Tl2CS3 (space group C2/c, monoclinic), p-type carriers / r2SCAN + spin-orbit coupling / Seebeck coefficient at 300 K (doping 1e+18 per cm³) 678 μV/K / Seebeck coefficient at 300 K (doping 1e+19 per cm³) 480 μV/K / Seebeck coefficient at 300 K (doping 1e+20 per cm³) 288 μV/K / Seebeck coefficient at 300 K (doping 1e+21 per cm³) 124 μV/K
WMnCo2 (space group P4/mmm, tetragonal) / r2SCAN / field gradient Vzz (Co) 0.64 ×10²¹ V/m² / field gradient's asymmetry (Co) 0.12 / quadrupole coupling size (Co) 6.51 MHz / highest NQR line (Co) 1.39 MHz
chalcopyrite AgAlSe2 (space group I-42d), Ge substituting for Se, 1 in 16 / MS0 (remark: doubtful: it includes the strain energy of another functional's geometry) / substitution energy 2.79 eV
Mg4ZnSiAl4 (space group Pmma, orthorhombic), 2 + 2 superlattice / HSE06 / volume 18.3 Å³ per atom
Cu2ZnSiTeS3 (space group Cm, monoclinic), at 600 K / r2SCAN / median free path (heat carriers) 61 nm / median speed (heat carriers) 2.7 km/s / median lifetime (heat carriers) 22 ps
MnFe2Ir (space group P4/mmm, tetragonal) / r2SCAN + spin-orbit coupling / orbital moments (spins along c, Mn) 0.051 μB / orbital moments (spins along c, Fe) 0.065 μB / orbital moments (spins along a, Mn) 0.030 μB / orbital moments (spins along a, Fe) 0.074 μB
GaAlB2N4 (space group Pm, monoclinic) / r2SCAN / shortest distance from N to its first shell of neighbours 1.543 Å / longest distance from N to its first shell of neighbours 1.684 Å
NbTe4 (space group C2/c), Au substituting for Nb, 1 in 6 / PET-OMat-S (machine-learned potential) / substitution energy 2.47 eV
PuTcB4 (space group Pbam) / r2SCAN / mean Bader charge (Pu) 1.55 e / mean Bader charge (Tc) 0.39 e / mean Bader charge (B) -0.48 e
Ba3Ag3In8 (space group Immm, orthorhombic) / r2SCAN / electrons per atom (filled shells, In 5p) 2.4 / band centre from the Fermi level (filled shells, In 5p) -2.45 eV
film of a-B0.9Y0.1O0.91N0.39 on GaN / r2SCAN (remark: a learned potential made the glass) / insulator density 2.223 g/cm³ / insulator's optical permittivity 2.643
LiCoRuF6 (space group P-31c, trigonal) / r2SCAN+U / electron density of states mass 8.8 m_e / effective density of conduction states at 300 K 6.5e+20 per cm³ / distance to the next conduction band of its spin 0.00 eV / distance to the conduction bottom of the other spin 1.29 eV / hole mass 20 m_e / hole density of states mass 20 m_e